Calculated properties

Compound & Space group & Case & Theory & Remark & Result \\
\hline
I4/mmm MoSi$_2$(001)/F$\bar{4}$3m AlSb(110) stack & - & - & r2SCAN+rVV10 with HSE06 band edges & this method failed a lab check: a barrier's change between two metals on one substrate & Schottky barrier to the conduction band 1.18 eV; Schottky barrier to the valence band 0.371 eV \\
monoclinic RuRhCa$_2$O$_6$ & P2$_1$/c, no. 14 & - & r2SCAN meta-GGA & - & modulus of rigidity 83.7 GPa; Young's modulus E 218 GPa; Poisson's ratio σ 0.30; density 5.58 g/cm^3; B 186 GPa; A$_U$ 0.53 \\
monoclinic TlKO & C2/m, no. 12 & - & HSE06+SOC & - & Seebeck coefficient S of the undoped material at 900 K -611 uV/K \\
Sn in place of Si at the interface of MoSi2(001) on Si(110) & - & 1.59×10¹⁴ per cm² & HSE06 hybrid DFT & the contact is strongly strained; an idealized interface; the same calculation in r2SCAN failed its lab check & segregation energy from bulk Si -0.59 eV; interfacial segregation energy relative to bulk MoSi$_2$ -1.85 eV; relative solute energy in bulk MoSi$_2$ (solute in bulk Si taken as zero) 1.25 eV \\
rhombohedral Bi$_2$HgK$_2$Rb$_2$ & R$\bar{3}$m, no. 166 & - & r2SCAN+rVV10 & - & mean Bader effective charge Q$_B$ of Rb 0.73 e; mean Bader effective charge Q$_B$ of K 0.74 e; mean Bader effective charge Q$_B$ of Hg -0.51 e; mean Bader effective charge Q$_B$ of Bi -1.22 e \\
triclinic C$_{20}$H$_{14}$O$_{10}$Zn & P$\bar{1}$, no. 2 & - & r2SCAN+rVV10 & - & bulk modulus 22 GPa \\
NiAl2 & P-62m & - & r2SCAN meta-GGA & - & density 4.76 g/cm^3; decomposition energy ΔE$_d$ (compound minus competing phases) 96 meV per atom; cohesive energy 4.39 eV atom⁻¹; electronic density of states at the Fermi level N(E$_F$) 0.36 per eV per atom \\
Rb2Na2OsO6 & C2/m & - & r2SCAN meta-GGA & - & E(VB) − E(VB−1) 0.05 eV \\
Fm-3m Co2FeGa(110) on Pnma GdScO3(001) & - & - & r2SCAN+rVV10 & - & shortest nearest-neighbor distance across the interface 1.92 Å; interface dipole (ID) 1.23 eV \\
orthorhombic CdKF$_3$ & - & n-type conduction & r2SCAN+SOC & - & thermoelectric power (TEP) at 300 K with doping of 1e+18 per cubic centimetre -404 uV/K; thermoelectric power (TEP) at 300 K with doping of 1e+19 per cubic centimetre -213 uV/K; thermoelectric power (TEP) at 300 K with doping of 1e+20 per cubic centimetre -68 uV/K \\
LiTl2CuCl4 & Fddd & - & r2SCAN+rVV10 & - & formation energy -1.25 eV atom⁻¹ \\
tetragonal Ag$_2$PdY$_3$ & P4/mmm, no. 123 & - & r2SCAN meta-GGA & - & Y 4d PDOS at E$_F$ (states/eV/Y atom) 0.85; Pd 4d PDOS at E$_F$ (states/eV/Pd atom) 0.22; Ag 4d PDOS at E$_F$ (states/eV/Ag atom) 0.070 \\